Simulation summary

According to the RPA on formation and cohesion (on r²SCAN's orbitals), Al2GeMgN4 [I-42m, no. 121] has a formation energy by the RPA of -1.13 eV per atom and a cohesive energy by the RPA of 4.97 eV per atom.
At the the RPA on formation and cohesion (on r²SCAN's orbitals) level, AsKLi2 [Pmmn, no. 59] (remark: from grey As) shows a formation energy by the RPA of -0.707 eV per atom.
According to the RPA on formation and cohesion (on r²SCAN's orbitals), Ba2Hg [I4/mmm, no. 139] (remark: from solid Hg) has a formation energy by the RPA of -0.40 eV per atom.
At the the RPA on formation and cohesion (on r²SCAN's orbitals) level, Ba4P2Te [I-42d, no. 122] shows a formation energy by the RPA of -1.48 eV per atom and a cohesive energy by the RPA of 3.78 eV per atom.
At the the RPA on formation and cohesion (on r²SCAN's orbitals) level, BiInSn3 [P2_1/m, no. 11] (remark: from white Sn) shows a formation energy by the RPA of 0.08 eV per atom.